Calculated properties

According to r2SCAN, Ga1 Gd1 Ge1 [P-6m2] has a total magnetic moment of 0.00 μB per formula unit.

According to AM05, Co1 Fe1 [Amm2] (remark: doubtful: the cells may be in different spin or electronic states, so their differences needn't come from the stated change) has a magnetic moment of 0.00 μB/formula unit.

According to r²SCAN+rVV10, PdNi [R-3m] has a magnetic moment of 1.17 μB/formula unit.

According to r2SCAN, As3 La1 Li6 [Pnma] has a magnetic moment of 0.00 μB/formula unit.